r2SCAN with HSE06's shift gives amorphous B60N34H6 at 2.889 g/cm³ (remark: a learned potential made the glass; this method failed a lab check: refractive index) a RI at 633 nm of 2.714.
r2SCAN+SOC predicts that substitutional Ge on the C site (site 1 of 2) in Hf₈C₃N₄ (C2/m) (substituted fraction x = 1/6) (remark: doubtful: it includes the strain energy of another functional's geometry) has a substitutional energy of 4.40 eV.
r²SCAN gives Sr₈Cu₈O₁₇ (C2/m) a DOS(E_F) of 0.21 per eV per atom.
r2SCAN+rVV10 gives Ge₄SeS₃ (P1̄) a vibrational free energy at 50 K of 31 meV/atom, a vibrational free energy at 100 K of 26 meV/atom, a vibrational free energy at 200 K of 6 meV/atom, a vibrational free energy at 298 K of -25 meV/atom, a vibrational free energy at 600 K of -162 meV/atom and a vibrational free energy at 1000 K of -404 meV/atom.
r²SCAN gives BaNiSi (Cmce) a real part ε_1 of the complex permittivity for 633 nm light of -1.1 and an absorptive part ε_2 of the complex permittivity for 633 nm light of 11.
r²SCAN gives PbY₂O₂ (I4/mmm) a heat of formation of -2.80 eV per atom.
r²SCAN gives TlTa(PO4)2 (P-3m1) an atomic volume of 16.1 A^3/atom.
r²SCAN predicts that the (001) surface of MgGaAlO₄ (Imma) has a surface ionization potential of 8.38 eV.
r2SCAN with HSE06 band edges gives Sb on Ge's site in Er2Ge2O7 (P41212) (remark: 4f levels left out) a (1+/1−) transition level above the valence band of 3.65 eV and a (1+/1−) transition level below the conduction band of 2.12 eV.
r2SCAN with HSE06 band edges gives an interstitial H atom in tetragonal double perovskite Sr₂GaSbO₆ (under the most favorable growth conditions for the defect) a defect formation energy with E_F halfway between the VBM and CBM of 0.32 eV.
r2SCAN+rVV10 gives CuGaI₃Br (P1) an effective mass of electrons at an angle of 5° to [11̄0] of 0.64 m_e, an effective mass of electrons at an angle of 6° to [110] of 0.84 m_e and an electron effective mass perpendicular to the ab plane of 1.5 m_e.
r2SCAN+rVV10 predicts that RuSb₂Te (Immm) has a fraction of incident sunlight absorbed by an opaque specimen of 52 %, a visible light transmission (VLT) through a 10 nm film of 19 %, a width of the hyperbolic region of 0.00 eV and an average interband contribution to Im(ε) in the 800–2500 nm range of 8.4.
r²SCAN predicts that Y3Al (Pm-3m) has an Y 4d PDOS per atom integrated over occupied states of 2.1, a centroid of the occupied Y 4d PDOS (E_F = 0) of -1.23 eV, an Al 3p PDOS per atom integrated over occupied states of 2.5 and a centroid of the occupied Al 3p PDOS (E_F = 0) of -1.59 eV.
r2SCAN+rVV10 with HSE06 band edges gives interstitial H in InGa3As4 (P-43m) (in the growth that favours it most) a formation energy (charge +1, Fermi level at VBM) of 1.42 eV and a formation energy (charge -1, Fermi level at VBM) of 2.98 eV.
r2SCAN, against HSE06's band edges predicts that a N vacancy in Zn₃In₃Al₄SnSbN₁₂ (P1) has a min(E_T − E_V, E_C − E_T) for the deepest defect level of 0.35 eV.
PBEsol+DMFT gives MAX-phase V₂GaC a maximum dynamically screened moment of a d shell in the paramagnetic state of 0.126 Bohr magnetons, a largest instantaneous d-shell moment m_inst of 1.794 Bohr magnetons and a mass enhancement factor of 1.212.